First-principles data

At the r2SCAN level, Zn3Ga9O16 (space group P-4m2) shows a unit-cell volume (28 atoms) of 292.9 Å³ and a volume per atom of 10.46 Å³.
According to SevenNet-l3i5 (machine-learned potential), RbZn2I5 (space group C2) has a cell volume of 719.3 Å³, a number of formula units Z of 2 and a volume per atom of 44.95 Å³.
According to HSE06, LuAgS2 (space group Pnma) has a unit-cell volume of 351.2 Å³ and a number of formula units Z of 4.
At the rMS-RPBEl level, ScInZr2O4 (space group Cmmm) shows a cell volume V of 215.3 Å³ and a number of atoms in the cell of 16.